Calculated properties

BeCdZnSe3 [Imm2], -2.4% uniaxial strain along [010] by LDA → ΔE vs. the undeformed cell 3.325 meV atom⁻¹, uniaxial stress (+ tensile, − compressive) -2.003 GPa
Cs3NaMoWO8 [P3m1], -0.5% biaxial strain in the (0001) plane by PET-MAD-S 1.6 (machine-learned potential) → ΔE vs. the undeformed cell 0.215 meV atom⁻¹, avg. in-plane stress (+ = tension) -0.338 GPa
ordered Ge0.125Si0.875 [Pmm2], +3% uniaxial strain along [001], other dimensions held by GFN1-xTB (tight binding) → ΔE vs. the undeformed cell 7.513 meV atom⁻¹, uniaxial stress (+ tensile, − compressive) 3.514 GPa
BaTa2As2O11 [R-3m], +2.4% biaxial strain in the (11-20) plane, other dimensions held by PET-MAD-S 1.6 (machine-learned potential) → ΔE vs. the undeformed cell 9.705 meV atom⁻¹, avg. in-plane stress (+ = tension) 3.897 GPa
NaLiAg2HfS4 [P-42m], -1% biaxial strain in the (001) plane by PET-OMat-S (machine-learned potential) → ΔE vs. the undeformed cell 1.069 meV atom⁻¹, avg. in-plane stress (+ = tension) -0.700 GPa
α-Ta2C [P-3m1], -1.5% biaxial strain in the (11-20) plane by PET-OMat-S (machine-learned potential) → ΔE vs. the undeformed cell 9.956 meV atom⁻¹, avg. in-plane stress (+ = tension) -7.828 GPa
SiSe2 [P-3m1], -3% uniaxial strain along [11-20], other dimensions held by MACE-MPA-0+D3(BJ) (machine-learned potential) → ΔE vs. the undeformed cell 9.227 meV atom⁻¹, uniaxial stress (+ tensile, − compressive) -4.902 GPa
K2NaH2F [Cm], -1.2% biaxial strain in the (001) plane by PET-MAD-S 1.6 (machine-learned potential) → ΔE vs. the undeformed cell 0.854 meV atom⁻¹, avg. in-plane stress (+ = tension) -0.627 GPa
AgCNSe [Pnnm], +1.2% biaxial strain in the (010) plane by SevenNet-l3i5 (machine-learned potential) → ΔE vs. the undeformed cell 0.410 meV atom⁻¹, avg. in-plane stress (+ = tension) 0.225 GPa
V2OH2F2 [C2/c], +3.6% shear strain between [010] and [001] by MACE-MPA-0 (machine-learned potential) → ΔE vs. the undeformed cell 1.615 meV atom⁻¹, shear stress σs 1.443 GPa
HgZn2Te3 [P3m1], +2.4% shear strain between [1-100] and [11-20] by Stillinger-Weber (force field) → ΔE vs. the undeformed cell 1.111 meV atom⁻¹, shear stress σs 0.489 GPa
WSSe [P-6m2], +3.6% shear strain between [1-100] and [0001] by SevenNet-0+D3(BJ) (machine-learned potential) → ΔE vs. the undeformed cell 0.587 meV atom⁻¹, shear stress σs 0.253 GPa
KYbBr3 [Pm-3m], -0.75% biaxial strain in the (111) plane by r²SCAN (remark: 4f levels left out) → ΔE vs. the undeformed cell 0.444 meV atom⁻¹, avg. in-plane stress (+ = tension) -0.257 GPa
L21 TaCo2Ga, -3.6% biaxial strain in the (001) plane by PET-OMat-S (machine-learned potential) → ΔE vs. the undeformed cell 8.995 meV atom⁻¹, avg. in-plane stress (+ = tension) -0.728 GPa
TiHf2NbO8 [Cm], -2.4% uniaxial strain along [001] by SevenNet-l3i5 (machine-learned potential) → ΔE vs. the undeformed cell 4.865 meV atom⁻¹, uniaxial stress (+ tensile, − compressive) -4.798 GPa
BaSe2Mo2O11 [Cmc21], +2.25% biaxial strain in the (010) plane, other dimensions held by optB88-vdW → ΔE vs. the undeformed cell 7.192 meV atom⁻¹, avg. in-plane stress (+ = tension) 3.289 GPa
K2CaCl4 [C2/m], -1% biaxial strain in the (010) plane by MACE-MPA-0 (machine-learned potential) → ΔE vs. the undeformed cell 0.641 meV atom⁻¹, avg. in-plane stress (+ = tension) -0.356 GPa
GaS [R-3m], +3.38% shear strain between [1-100] and [0001] by r2SCAN+D3(BJ) → ΔE vs. the undeformed cell 0.821 meV atom⁻¹, shear stress σs 0.303 GPa
Zr5Al3 [I4/mcm], -2.25% uniaxial strain along [001] by MACE-MPA-0 (machine-learned potential) → ΔE vs. the undeformed cell 4.327 meV atom⁻¹, uniaxial stress (+ tensile, − compressive) -2.994 GPa
Ta2PtPd [Cmmm], +1.5% biaxial strain in the (001) plane, other dimensions held by LAK (remark: doubtful) → ΔE vs. the undeformed cell 11.80 meV atom⁻¹
TiIrCu4 [F-43m], +2.4% biaxial strain in the (001) plane, other dimensions held by PET-OMat-S (machine-learned potential) → ΔE vs. the undeformed cell 16.72 meV atom⁻¹, avg. in-plane stress (+ = tension) 8.254 GPa
Ag4SnSb [P4/mmm], +1.5% biaxial strain in the (110) plane by PBEsol (remark: doubtful) → ΔE vs. the undeformed cell 3.451 meV atom⁻¹
ordered In0.25Ga0.75P [P3m1], -2.4% biaxial strain in the (10-10) plane by GFN1-xTB (tight binding) → ΔE vs. the undeformed cell 12.45 meV atom⁻¹, avg. in-plane stress (+ = tension) -3.675 GPa
Al2Ti2O7 [C2/c], +2.25% uniaxial strain along [001] by PET-OMAD-S (machine-learned potential) → ΔE vs. the undeformed cell 0.080 meV atom⁻¹, uniaxial stress (+ tensile, − compressive) -0.057 GPa
Cu2Al2SeS3 [C2], -1% uniaxial strain along [010] by LDA → ΔE vs. the undeformed cell 0.376 meV atom⁻¹, uniaxial stress (+ tensile, − compressive) -0.653 GPa
SnSi4Ge4C [Cm], +2.25% biaxial strain in the (100) plane, other dimensions held by HSE06 → ΔE vs. the undeformed cell 12.76 meV atom⁻¹, avg. in-plane stress (+ = tension) 4.350 GPa
Sc2S2Te [Immm], +3% biaxial strain in the (100) plane by r²SCAN → ΔE vs. the undeformed cell 16.45 meV atom⁻¹, avg. in-plane stress (+ = tension) 3.296 GPa
BaNiPF [P4/nmm], +1.6% biaxial strain in the (001) plane by PET-MAD-S 1.6 (machine-learned potential) → ΔE vs. the undeformed cell 3.063 meV atom⁻¹, avg. in-plane stress (+ = tension) 1.613 GPa
LaYTl2S4 [P2/m], +1.6% biaxial strain in the (001) plane by MACE-MPA-0 (machine-learned potential) → ΔE vs. the undeformed cell 3.527 meV atom⁻¹, avg. in-plane stress (+ = tension) 1.231 GPa
fcc silver, -1.5% biaxial strain in the (111) plane by MACE-MPA-0 (machine-learned potential) → ΔE vs. the undeformed cell 4.091 meV atom⁻¹, avg. in-plane stress (+ = tension) -2.536 GPa
Ag4Mg5Tl [P4/mmm], +1.5% biaxial strain in the (001) plane by PBEsol (remark: doubtful) → ΔE vs. the undeformed cell 3.142 meV atom⁻¹
Sc3Ga2Al3P8 [Cmm2], +1.6% biaxial strain in the (001) plane by PET-MAD-S 1.6 (machine-learned potential) → ΔE vs. the undeformed cell 3.156 meV atom⁻¹, avg. in-plane stress (+ = tension) 1.388 GPa